Calculated properties

| Crystal | Space group | Method | Result |
|---|---|---|---|
| Fe1 S4 Zr2 | #8 | r2SCAN meta-GGA | mean phonon frequency (Fe) 197 cm-1; mean phonon frequency (Zr) 158 cm-1; mean phonon frequency (S) 269 cm-1 |
| Cr2 Ni1 O4 | #46 | r2SCAN+U | mean phonon frequency (Ni) 212 cm-1; mean phonon frequency (Cr) 323 cm-1; mean phonon frequency (O) 487 cm-1 |
| SrBiCuS3 | P21/m | r2SCAN meta-GGA | mean phonon frequency (Sr) 107 cm-1; mean phonon frequency (Bi) 76 cm-1; mean phonon frequency (Cu) 96 cm-1; mean phonon frequency (S) 204 cm-1 |
| B12 Ba1 H12 | #159 | r2SCAN meta-GGA | mean phonon frequency (Ba) 83 cm-1; mean phonon frequency (B) 724 cm-1; mean phonon frequency (H) 1381 cm-1 |
| Mn1 O6 Pd1 Y2 | #14 | r2SCAN+U | mean phonon frequency (Y) 174 cm-1; mean phonon frequency (Mn) 332 cm-1; mean phonon frequency (Pd) 183 cm-1; mean phonon frequency (O) 403 cm-1 |
| gamma′-GaSe | - | r2SCAN+rVV10 | mean phonon frequency (Ga) 173 cm-1; mean phonon frequency (Se) 154 cm-1 |
| MnAl2TiO6 | R3 | r2SCAN+U | mean phonon frequency (Mn) 209 cm-1; mean phonon frequency (Al) 398 cm-1; mean phonon frequency (Ti) 332 cm-1; mean phonon frequency (O) 482 cm-1 |
| Cr3 Ni1 O24 S6 | #146 | r2SCAN+U | mean phonon frequency 515 cm-1; Debye temperature of the mean phonon frequency 987 K; widest phonon gap 211 cm-1; zero point energy 95.7 meV/atom; isochoric specific heat at 298 K 0.678 J/(g K) |